First-principles data

[r²SCAN] tetragonal Ti3Pt2Au (P4/mmm, No. 123): unit cell volume (6 atoms) = 95.10 Å³, volume per atom = 15.85 Å³